## Ga5ScN6 in Pmm2, No. 25
DFT-HSE06 results
unit cell volume (Z = 1): 142.4 Å³

## Gd2GeO5 in P21/c, No. 14
DFT-r2SCAN results
cell volume V: 437.1 Å³
number of atoms in the cell: 32

## SrRuGa6 in P4/mmm, No. 123
DFT-r2SCAN results
unit cell volume: 153.8 Å³
number of formula units Z: 1

## Rb2Pb2Te2S in C2/m
r2SCAN+rVV10 results
unit cell volume: 560.4 Å³
number of formula units Z: 2
volume per atom: 40.03 Å³